Simulation summary

r2SCAN+D4 gives C4O2S4 (P21/c) a total magnetic moment of 0.00 μB per formula unit.

DFT-r2SCAN predicts that LaEuPd4P4 (P4/mmm) has a magnetic moment of 0.00 μB per formula unit.

DFT-PBEsol gives Mn₂HgS₂Te (No. 44) (remark: not the ground state) a magnetic moment of 9.89 μB/formula unit.

DFT-HSE06 predicts that Ti₂Si₂O₇ (No. 12) has a total magnetic moment of 0.00 μB per formula unit.

DFT-r2SCAN gives BaGeO₂ (No. 57) a net moment m per formula unit of 0.00 Bohr magnetons.

DFT-r2SCAN gives Zr₆Ru₇Ga₁₆ (No. 225) a net moment of 0.00 μB/formula unit.

DFT-r2SCAN predicts that Ca₄VNbO₈ (No. 65) has a magnetic moment of 0.00 μB/formula unit.

r2SCAN+D3 predicts that CdI2-type titanium(II) chloride (No. 164) (remark: in its own antiferromagnetic order) has a total spin moment per formula unit of 0.00 μB.

DFT-r2SCAN predicts that Ti₈W₂Os (No. 12) (remark: the magnetic order is undecided) has a total spin moment of 0.00 μB/formula unit.

TASK predicts that V₂Sn₃S₂Se₈ (No. 156) (remark: another spin order may be lower) has a net moment of 2.10 μB/formula unit.

DFT-PBEsol predicts that VSn3 (P42/mnm) has a total spin moment of 0.00 μB per formula unit.

DFT-r2SCAN gives Ru₈Os (No. 139) a magnetic moment of 0.00 μB/formula unit.

DFT-r2SCAN predicts that MgSc2S4 (Fd-3m) has a magnetic moment of 0.00 μB per formula unit.

DFT-PBEsol gives orthorhombic dichromium boride a magnetic moment of 0.00 μB per formula unit.

DFT-r2SCAN predicts that tetragonal iron hemiboride has a magnetic moment per formula unit of 4.64 μB.

DFT-r2SCAN predicts that Ca₂Ni₄In₃ (No. 64) has a total spin moment of 0.00 μB per formula unit.

r2SCAN+U predicts that Na₄MnFeO₆ (No. 5) has a net moment of 0.00 μB/formula unit.

DFT-r2SCAN gives Mn₂Co₅Si₁₂ (No. 139) a magnetic moment of 0.00 μB per formula unit.

rev-vdW-DF2 gives Cu2MnIn (Fm-3m) a magnetic moment per formula unit of 3.67 μB.

DFT-r2SCAN gives TaVN₂ (No. 194) a total magnetic moment of 0.00 μB per formula unit.

DFT-r2SCAN predicts that Y₄MnS₇ (No. 8) has a total magnetic moment per formula unit of 0.00 μB.

DFT-PBEsol predicts that Ni₃SnSiP (No. 36) has a net magnetic moment of 0.00 μB/formula unit.

HSEsol gives CaCoAuGe2 (I-4m2) (remark: another spin order may be lower) a magnetic moment per formula unit of 1.95 μB.

DFT-r2SCAN gives strontium diazide (No. 70) a net moment m per formula unit of 0.00 Bohr magnetons.